1. Rb₂Pu(PO₄)₂ (space group P3̄): r2SCAN meta-GGA nearest neighbours (P–O) 1.51 Å, nearest neighbours (Pu–O) 2.24 Å, nearest neighbours (Rb–O) 2.82 Å
2. reidite (ZrSiO₄) (space group I4₁/a), Zr-on-Si antisite: r2SCAN with HSE06 band edges emission width at 300 K (electron capture at charge +1) 0.68 eV